Calculated properties

At the HSE06+D3 level, tetrabromosilane (I-42m, no. 121) shows a cell volume (10 atoms) of 376.3 Å³.
At the GGA-PBEsol level, ScInGa2Al4O12 (Pm) shows a cell volume V of 209.7 Å³ and a number of atoms in the cell of 20.
At the r2SCAN+D4 level, Ce6Si4S17 (P-1, no. 2) shows a unit-cell volume of 1268 Å³, a number of atoms in the cell of 54 and a volume per atom of 23.48 Å³.
According to WC, beta-germanium monotelluride has a cell volume V of 207.3 Å³ and a number of formula units Z of 4.